First-principles data

Task: estimate the DFT-r2SCAN result for a-In16.9Sn9Ga7.9Ge3.7O62.5 (remark: a learned potential made the glass).
Answer: ε(0) 14.181

Q: What does DFT-r2SCAN give for a-Zr19.3Si14O66.7 (remark: a learned potential made the glass)?
A: The ε(0) is 13.155.

Q: What does DFT-r2SCAN give for a-AsTeSe (atomic ratio As:Te:Se = 31:11:58) (remark: a learned potential made the glass)?
A: The ε(0) is 14.673.

Task: estimate the DFT-r2SCAN result for a-La9.7Ti8.7Ta8.1Si7.1O66.4 (remark: a learned potential made the glass).
Answer: ε(0) 18.939

Q: What does DFT-r2SCAN give for amorphous Ge32Se25Te24S19 (remark: a learned potential made the glass)?
A: The ε(0) is 11.795.

Q: What does DFT-r2SCAN give for amorphous Si71B13Al8Y8 oxynitride with 40% N (remark: a learned potential made the glass)?
A: The ε(0) is 6.61.

Q: What does DFT-r2SCAN give for a-Al22.9Mg15.7Si3.8O57.6 (remark: a learned potential made the glass)?
A: The ε(0) is 8.795.

Task: estimate the DFT-r2SCAN result for a-SiAsSeS (atomic ratio Si:As:Se:S = 8:27:17:48) (remark: a learned potential made the glass).
Answer: ε(0) 7.45

Task: estimate the DFT-r2SCAN result for amorphous Hf72W28 oxide (remark: a learned potential made the glass).
Answer: ε(0) 15.692

Task: estimate the DFT-r2SCAN result for a-Hf–Zr–Y–O–N (29.3 at.% Hf, 6.6 at.% Zr, 2.7 at.% Y, 32.5 at.% O and 28.9 at.% N) (remark: a learned potential made the glass).
Answer: ε(0) 27.051

Q: What does DFT-r2SCAN give for a-Sn22.5Zn8.7Hf5.1O63.8 (remark: a learned potential made the glass)?
A: The ε(0) is 16.862.

Task: estimate the DFT-r2SCAN result for amorphous Ti82La18 oxide (remark: a learned potential made the glass).
Answer: ε(0) 29.845